Computed values

* monoclinic RhSbSe4 (C2/m, monoclinic): r²SCAN+rVV10 energy above hull 0.0 meV/atom, cohesive energy 3.64 eV/atom, density 6.34 g/cm³, formation energy with spin-orbit coupling -0.403 eV/atom